Simulation summary

Formula  Symmetry  Functional  Result
In₃Mg₂Zr  #65  r²SCAN  mean Bader charge (Mg) 1.48 e; mean Bader charge (Zr) 0.77 e; mean Bader charge (In) -1.24 e
AgMg₅Sc₆  #65  r²SCAN  mean Bader charge (Sc) 1.06 e; mean Bader charge (Ag) -2.71 e
CuSbS  Pnma  r²SCAN  mean Bader charge (Cu) 0.44 e; mean Bader charge (Sb) 0.39 e; mean Bader charge (S) -0.83 e
Y2Au5Zn5  Pmmm  r²SCAN  mean Bader charge (Y) 1.80 e; mean Bader charge (Au) -0.90 e; mean Bader charge (Zn) 0.18 e